tetragonal SrHfRh2 (P4/mmm) | r2SCAN meta-GGA | density of states at the Fermi level with spin-orbit coupling: 0.35 per eV per atom